Computed values

| crystal | symmetry | system | method | remark | result |
|---|---|---|---|---|---|
| Ta<sub>5</sub>Ga<sub>3</sub> | I4/mcm | neutral missing tantalum atom, Wyck. 4b, frac. coords. 0 0.5 0.25, Ta-rich environment | r2SCAN | - | unrelaxed formation energy 2.87 eV; change of net moment 0.0 μB |
| garnet-type Ca<sub>3</sub>Zn<sub>3</sub>Te<sub>2</sub>O<sub>12</sub> | - | neutral missing oxygen atom, O-rich | r2SCAN | - | unrelaxed formation energy 4.33 eV; change of net moment 0.0 μB |
| MgPt<sub>5</sub>As | P4/mmm | neutral missing magnesium atom, Mg-rich | r2SCAN | - | unrelaxed formation energy 4.05 eV; change of net moment 0.0 μB |
| columbite-type MgNb<sub>2</sub>O<sub>6</sub> | - | neutral missing niobium atom, Nb-rich | r2SCAN | - | unrelaxed formation energy 18.95 eV; change of net moment 1 μB |
| PuTcB<sub>2</sub> | Pnma | neutral missing boron atom, B-rich | r2SCAN | - | unrelaxed formation energy 2.63 eV; change of net moment 0.1 μB |
| NiAs-type PdTe | - | neutral missing tellurium atom, Te-rich | r2SCAN | - | unrelaxed formation energy 1.47 eV; change of net moment 0.0 μB |
| CaGa | Cmcm | neutral missing calcium atom, Ca-rich | r2SCAN | - | unrelaxed formation energy 2.50 eV |
| Ag2Cr2TiSe6 | P-31m | neutral Se vacancy, Se-rich | r2SCAN | - | unrelaxed formation energy 2.78 eV |
| C<sub>9</sub>H<sub>17</sub>NO<sub>6</sub> | P2<sub>1</sub> | neutral missing nitrogen atom, N-rich | r2SCAN+rVV10 | - | unrelaxed formation energy 8.72 eV; change of net moment 1 μB |
| MnFe4B2P | I4/mcm | neutral Mn vacancy, Mn-rich | r2SCAN | - | unrelaxed formation energy 1.70 eV; change of net moment -3.6 μB |
| Sr2PdO3 | Immm | neutral Sr vacancy, Sr-rich | r2SCAN | - | unrelaxed formation energy 8.30 eV |
| Pd<sub>21</sub>Ge<sub>8</sub> | I4<sub>1</sub>/a | neutral missing palladium atom, Wyckoff position 16f (0.05, 0.34, 0.73), in the Pd-rich limit | r2SCAN | - | unrelaxed formation energy 1.22 eV; change of net moment 0.0 μB |
| orthorhombic LaGaO3 | Pnma | neutral O vacancy, site 8d at 0.23 0.54 0.73, O-rich | r2SCAN | - | unrelaxed formation energy 5.81 eV; change of net moment 0.0 μB |
| LaTi<sub>2</sub>Al<sub>20</sub> | Fd-3m | neutral missing titanium atom, Ti-rich | r2SCAN | - | unrelaxed formation energy 3.20 eV; change of net moment 0.0 μB |
| Ba2Ta15O32 | R-3 | neutral Ta vacancy, site 18f at 0.02 0.21 0.53, Ta-rich | r2SCAN | - | unrelaxed formation energy 5.05 eV; change of net moment 0.0 μB |
| Ba<sub>2</sub>Si<sub>3</sub>O<sub>8</sub> | P2<sub>1</sub>/c | neutral missing barium atom, 4e (0.08, 0.23, 0.11), Ba-rich environment | r2SCAN | - | unrelaxed formation energy 11.72 eV; change of net moment 2 μB |
| Ru<sub>2</sub>Al<sub>3</sub> | I4/mmm | neutral missing ruthenium atom, Ru-rich | r2SCAN | - | unrelaxed formation energy 2.82 eV; change of net moment 0.0 μB |
| LaCuOSe | P4/nmm | neutral Se vacancy, Se-rich | r2SCAN | - | unrelaxed formation energy 3.64 eV; change of net moment 0.0 μB |
| V<sub>2</sub>Ru<sub>3</sub>Zn | P4/mmm | neutral missing ruthenium atom, 1c site (0.5, 0.5, 0), under Ru-rich conditions | r2SCAN | - | unrelaxed formation energy 2.20 eV |
| B2 ErZn | - | neutral missing erbium atom, Er-rich | r2SCAN | - | unrelaxed formation energy 2.48 eV |
| CaGe<sub>4</sub>O<sub>9</sub> | C2 | neutral missing calcium atom, Ca-rich | r2SCAN | - | unrelaxed formation energy 12.32 eV; change of net moment 2 μB |
| fergusonite LaNbO4 | C2/c | neutral Nb vacancy, Nb-rich | r2SCAN | - | unrelaxed formation energy 18.64 eV; change of net moment 1 μB |
| Dy<sub>3</sub>Ni<sub>6</sub>Al<sub>2</sub> | Im-3m | neutral missing dysprosium atom, Dy-rich | r2SCAN | - | unrelaxed formation energy 3.52 eV |
| Gd<sub>3</sub>BiO<sub>3</sub> | C2/m | neutral missing bismuth atom, Bi-rich | r2SCAN | - | unrelaxed formation energy 3.36 eV; change of net moment 1 μB |
| MoO<sub>3</sub> | Cmcm | neutral missing oxygen atom, 4c site (0, 0.22, 0.25), under O-rich conditions | r2SCAN+rVV10 | Another defect let the crystal relax to a form that is 9 meV per atom lower, so the crystal is unstable at 0 K, and these numbers are for the undistorted form | unrelaxed formation energy 3.79 eV; change of net moment 0.0 μB |